formula; space group; method; remark; result
Ba12SrCa3; P4/mmm; DFT (r2SCAN); -; "cell volume 991.0 Å³; number of formula units Z 1"
Ta2CoIrGe2; Pmc21; DFT-PBEsol; -; cell volume (Z = 2) 174.0 Å³
CsBaSb; P63/mmc; hybrid DFT (HSE06); -; "cell volume 255.0 Å³; number of atoms in the cell 6"
B3AlAsSb3; P3m1; DFT (r2SCAN); -; "cell volume 155.3 Å³; number of atoms in the cell 8"
WC-type VN; P-6m2; DFT (r2SCAN); -; cell volume (2 atoms) 16.97 Å³
HgZnSeTe; P3m1; PET-OMat-S (machine-learned potential); -; cell volume (4 atoms) 120.3 Å³
Mg8V5O16; P1; r2SCAN+U; -; "cell volume (29 atoms) 294.1 Å³; volume per atom 10.14 Å³"
EuSb2O4I; P4/mmm; MACE-MPA-0 (machine-learned potential); -; "cell volume 145.9 Å³; number of formula units Z 1"
AgBaBi; P-6m2; DFT-PBE; -; cell volume (3 atoms) 104.1 Å³
La4Se3S; Pm-3m; PET-OMat-S (machine-learned potential); -; cell volume (8 atoms) 221.6 Å³
Cs2KSb; F-43m; DFT (r2SCAN); -; "cell volume (16 atoms) 717.8 Å³; volume per atom 44.86 Å³"
YHBr2; P63/mmc; rVV10; -; "cell volume 179.0 Å³; number of atoms in the cell 8"
BaRa3Pd2O6; C2; DFT (r2SCAN); -; "cell volume (24 atoms) 444.9 Å³; volume per atom 18.54 Å³"
Ru2PdNiSiGe3; Pm; PET-OMat-S (machine-learned potential); -; "cell volume (8 atoms) 118.1 Å³; volume per atom 14.76 Å³"
half-Heusler VRuSb; F-43m; MACE-MPA-0+D3(BJ) (machine-learned potential); -; cell volume (12 atoms) 214.0 Å³
Ba3Ag2Sb4; C2/m; DFT (r2SCAN); -; cell volume (Z = 2) 605.7 Å³
Pd5Au; Cmmm; DFT (r2SCAN); -; "cell volume 184.4 Å³; number of formula units Z 2"
TaTe; P-6m2; OFR2; -; cell volume (Z = 1) 42.17 Å³
tetragonal AgInS2; -; DFT-PBEsol; -; cell volume (Z = 4) 381.6 Å³
Cd4SSe2Te; P3m1; MACE-MPA-0 (machine-learned potential); -; "cell volume (16 atoms) 493.6 Å³; volume per atom 30.85 Å³"
FeSi-type OsSi; P213; OFR2; -; cell volume (8 atoms) 107.4 Å³
Ca3IrSi3; Cmcm; DFT (r2SCAN); -; cell volume (28 atoms) 583.0 Å³
TlCa15ScSi7O32; Pm; PBE0; -; "cell volume 775.0 Å³; number of atoms in the cell 56"
AgInSb; Ima2; optB88-vdW; -; "cell volume 303.7 Å³; number of formula units Z 4; volume per atom 25.31 Å³"
CaAgSI; R-3m; HSE06+D3; -; "cell volume (hexagonal axes) 663.0 Å³; number of formula units Z 6"
CoNi3Al2; P2/m; HISS; doubtful: it relaxed to a cell whose proportions differ from the given one's by over 8%; "cell volume 70.81 Å³; number of formula units Z 1; volume per atom 11.80 Å³"
BaSrAgGe; R3m; r2SCAN+SOC; -; "cell volume (hexagonal axes) 471.8 Å³; number of formula units Z 3"
Co4Zn; I4/m; PET-OMat-S (machine-learned potential); -; cell volume (10 atoms) 113.5 Å³
RbNa2As; R-3m; hybrid DFT (HSE06); -; cell volume (hexagonal axes, Z = 3) 376.5 Å³
In8SeS7; R3m; MACE-MPA-0+D3(BJ) (machine-learned potential); -; "cell volume (hexagonal axes) 1320 Å³; number of formula units Z 3; volume per atom 27.50 Å³"
Na2CeO3; C2/m; r2SCAN+rVV10; -; "cell volume (24 atoms) 336.5 Å³; volume per atom 14.02 Å³"
NiSi; Pmmn; optB88-vdW; -; "cell volume 47.88 Å³; number of atoms in the cell 4; volume per atom 11.97 Å³"